In₃AsSe₆ in P1̄ | derived from AMSET without the carriers' screening of phonons (r2SCAN's bands fitted to HSE06's, with spin-orbit coupling), and from the phonons' Boltzmann equation (r2SCAN+rVV10) | dimensionless figure of merit at 600 K, optimised over electron concentration, with the phonon thermal conductivity scaled from 300 K 0.54
ordered Mg₀.₅Hg₀.₅Te in I4̄2d, temperature: 600, bands: hse06, carriers: electrons, doping: 19 | derived from AMSET without the carriers' screening of phonons (r2SCAN's bands fitted to HSE06's, with spin-orbit coupling), and from the phonons' Boltzmann equation (r2SCAN+rVV10) | dimensionless figure of merit at 600 K, optimised over electron concentration, with the phonon thermal conductivity scaled from 300 K 0.421
Cu₂MgSiSe₂S₂ in Pmn2₁, temperature: 600, bands: hse06, carriers: electrons, doping: 19 | derived from AMSET without the carriers' screening of phonons (r2SCAN's bands fitted to HSE06's, with spin-orbit coupling), and from the phonons' Boltzmann equation (r2SCAN) | dimensionless figure of merit at 600 K, optimised over electron concentration, with the phonon thermal conductivity scaled from 300 K 0.152
AuGaTeS in Cc | derived from AMSET without the carriers' screening of phonons (r2SCAN's bands fitted to HSE06's, with spin-orbit coupling), and from the phonons' Boltzmann equation (r2SCAN+rVV10) | dimensionless figure of merit at 600 K, optimised over electron concentration, with the phonon thermal conductivity scaled from 300 K 1.56